r2SCAN meta-GGA predicts that B3 Hf2 Sn1 (P-3m1, #164) has a conventional cell volume (Z = 2) of 157.1 Å³. r2SCAN meta-GGA gives Li2 Mo2 Np1 O10 (P-1, #2) a conventional cell volume of 225.3 Å³ and a number of atoms in the cell of 15. r²SCAN+U predicts that Mn3Au4O8 (P41212) has a conventional cell volume (Z = 4) of 759.6 Å³ and a volume per atom of 12.66 Å³. r2SCAN meta-GGA predicts that Ga2 Hg2 O5 (R3m, #160) has a conventional cell volume (hexagonal axes, Z = 3) of 346.1 Å³. DFT (PBEsol) predicts that USi3 (uranium trisilicide) (Pm-3m, #221) has a conventional cell volume of 63.27 Å³, a number of atoms in the cell of 4 and a volume per atom of 15.82 Å³. DFT (PBEsol) predicts that B2 O10 Pb4 S1 (P21/c, #14) has a conventional cell volume of 992.1 Å³, a number of atoms in the cell of 68 and a volume per atom of 14.59 Å³. r2SCAN meta-GGA gives Ir5 Si3 (P4/nmm, #129) a conventional cell volume of 228.6 Å³ and a number of atoms in the cell of 16. DFT (PBE) predicts that Al2 Ru1 (P4/mmm, #123) has a conventional cell volume (Z = 1) of 51.42 Å³ and a volume per atom of 17.14 Å³. SevenNet-0 (machine-learned potential) predicts that GeSi3C4 (P-4m2) has a conventional cell volume (8 atoms) of 87.18 Å³ and a volume per atom of 10.90 Å³. r²SCAN+rVV10 predicts that Al1 As1 B3 P3 (Pmm2, #25) has a conventional cell volume (Z = 1) of 112.3 Å³. DFT (PBEsol) predicts that Co2 Pb3 (P-4c2, #116) has a conventional cell volume (Z = 4) of 391.8 Å³. SevenNet-l3i5 (machine-learned potential) predicts that Ba1 Hf1 O6 Pb2 (P4mm, #99) (remark: doubtful: it relaxed to a cell whose proportions differ from the given one's by over 8%) has a conventional cell volume (10 atoms) of 163.0 Å³. r²SCAN+rVV10 gives B2 O11 Si4 (C2, #5) a conventional cell volume (Z = 2) of 450.2 Å³ and a volume per atom of 13.24 Å³. r²SCAN+U+rVV10 gives VF4 (Cmme) a conventional cell volume (Z = 4) of 339.8 Å³. DFT-LDA predicts that Cu1 Sn4 (Ccce, #68) has a conventional cell volume (20 atoms) of 455.9 Å³. HSE06 hybrid DFT gives body-centered cubic vanadium metal a conventional cell volume (2 atoms) of 26.10 Å³. DFT-LDA gives Co1 Nb1 Pb1 (F-43m, #216) a conventional cell volume (Z = 4) of 210.5 Å³. r²SCAN+rVV10 predicts that Cs1 Li1 Pu1 Se3 (Cmcm, #63) has a conventional cell volume (24 atoms) of 710.2 Å³ and a volume per atom of 29.59 Å³. r2SCAN meta-GGA gives V2Ru3Ge2 (R3m) a conventional cell volume (hexagonal axes, 21 atoms) of 303.7 Å³ and a volume per atom of 14.46 Å³. HSE06 hybrid DFT gives ilmenite-type zinc metagermanate a conventional cell volume (hexagonal axes) of 296.4 Å³ and a number of formula units Z of 6. r2SCAN meta-GGA predicts that Ca4 O8 Si1 Ti1 (Cmmm, #65) has a conventional cell volume of 321.0 Å³ and a number of atoms in the cell of 28. SevenNet-0 (machine-learned potential) gives quaternary Heusler CrFeCoGe (F-43m, #216) a conventional cell volume (Z = 4) of 186.3 Å³. MEAM (force field) gives Co3 Fe2 Ni4 (C2/m, #12) (remark: doubtful: it relaxed to a cell whose proportions differ from the given one's by over 8%) a conventional cell volume (Z = 2) of 202.3 Å³ and a volume per atom of 11.24 Å³. r²SCAN+rVV10 gives Br1 I4 Rb5 (P-6m2, #187) a conventional cell volume of 469.3 Å³ and a number of formula units Z of 1.